First-principles data

Task: estimate the DFT-PBE result for InBAsP (space group R3m).
Answer: cell volume V (hexagonal axes) 235.4 Å³, number of atoms in the cell 12 and volume per atom 19.62 Å³

Task: estimate the PET-OMAD-S (machine-learned potential) result for Nb3WSe6 (space group R3) (remark: doubtful: it relaxed to a cell whose proportions differ from the given one's by over 8%).
Answer: cell volume V (hexagonal axes, Z = 3) 589.0 Å³

Q: What does vdW-DF3-opt1 give for K2MgCoH6 (space group P-3m1)?
A: The cell volume V (Z = 1) is 132.4 Å³.

Q: What does DFT-PBE give for MgCd2Sn3O6 (space group P3m1)?
A: The cell volume V (Z = 1) is 212.3 Å³.

Task: estimate the DFT-PBEsol result for Mn3HgS2Se2 (space group R3m).
Answer: cell volume V (hexagonal axes, 24 atoms) 573.6 Å³ and volume per atom 23.90 Å³

Q: What does DFT-PBE give for Hf3Pt (space group P63/mmc)?
A: The cell volume V (8 atoms) is 159.7 Å³.

Q: What does DFT-r2SCAN give for Nb4Pd5 (space group I4/mmm)?
A: The cell volume V (18 atoms) is 290.0 Å³.

Q: What does PET-OMat-S (machine-learned potential) give for BaPtTeS6 (space group P-31c)?
A: The cell volume V (Z = 2) is 489.7 Å³.